DFT results

crystal; space group; theory; remark; result
SnO2 (tin dioxide); Fd-3m; PBE; -; cell volume V (Z = 8) 714.0 Å³
Au2Pd3Ti; Cmmm; HISS; -; "volume of the unit cell 187.3 Å³; number of formula units Z 2; volume per atom 15.61 Å³"
Zn2CdSSe2; P3m1; PBEsol; -; "unit cell volume 138.6 Å³; number of formula units Z 1; volume per atom 23.10 Å³"
Po6Bi5AsSe3; Cm; PET-MAD-S 1.6+D3(BJ) (machine-learned potential); -; "conventional cell volume 981.3 Å³; number of formula units Z 2"
KCsS; P4_2/mmc; LDA; -; cell volume (6 atoms) 218.6 Å³
WAlO4; P21/c; r2SCAN; -; "volume of the conventional unit cell 121.3 Å³; number of atoms in the cell 12; volume per atom 10.11 Å³"
BiNaB2O5; C2; r2SCAN; -; "unit cell volume 241.7 Å³; number of atoms in the cell 18"
CaPdSn2; Cmcm; r2SCAN; -; conventional cell volume (Z = 4) 395.8 Å³
BeSiB; F-43m; vdW-DF2; -; "unit cell volume 122.1 Å³; number of atoms in the cell 12"
RbClO3 (rubidium chlorate); R3m; AM05; it relaxed far from the starting structure; "unit cell volume (hexagonal axes, 15 atoms) 299.2 Å³; volume per atom 19.95 Å³"
AlBP2; Pmn21; PET-OMat-S (machine-learned potential); -; "unit cell volume 127.2 Å³; number of atoms in the cell 8; volume per atom 15.89 Å³"
Ga3CuP2S2; P-4m2; r2SCAN; -; unit cell volume (Z = 1) 155.5 Å³